Calculated properties

HgAsF6Br (P1, no. 1) by r²SCAN+rVV10 => nearest neighbours (As–F) 1.71 Å, nearest neighbours (Hg–F) 2.47 Å, nearest neighbours (Hg–Br) 2.54 Å
intermetallic PtAu2Bi6 (P-31m, no. 162) by r²SCAN+rVV10 => width of hyperbolic range 0.00 eV, mean interband ε2 from 800 to 2500 nm 68
alpha-Al2O3 (R-3c), Ge on Al's site next to La on Al's site by HSE06 => transition level above valence band (+3/+2) 0.06 eV, transition level below conduction band (+3/+2) 8.05 eV, transition level above valence band (+2/+1) 0.46 eV, transition level below conduction band (+2/+1) 7.64 eV, transition level above valence band (+1/-1) 5.63 eV, transition level below conduction band (+1/-1) 2.48 eV
barium gallium oxide (Ba2Ga6O11) (Pnnm, no. 58), oxygen vacancy, 8h site at (0.18, 0.55, 0.16) by r²SCAN with HSE06 band edges (remark: further charges may be stable) => emission width at 300 K (hole capture at charge 0) 0.69 eV
tantalum molybdenum nitride (TaMoN) (P4/nmm, no. 129), magnesium dopant on a molybdenum site, 1 out of 8 by r²SCAN+SOC => substitution energy 1.75 eV
Ca3Al3N5 (P-1) by r2SCAN => volume 13.2 Å³/atom
strontiohurlbutite (SrBe2P2O8) by r2SCAN => bulk over shear modulus 1.68, longitudinal sound speed 6.86 km/s, transverse sound speed 3.95 km/s, mean sound speed 4.39 km/s, Debye temperature 577 K, minimum lattice thermal conductivity 1.6 W/(m K)
RbIn2BiI6 (R3) by HISS => calculated smallest direct gap 2.749 eV, hole mass (harmonic mean over directions) 0.850 m_e, shear modulus (Hill average) 1.75 GPa, Young's modulus (Hill average) 4.97 GPa, elastic constant C11 12.76 GPa, elastic constant C12 11.11 GPa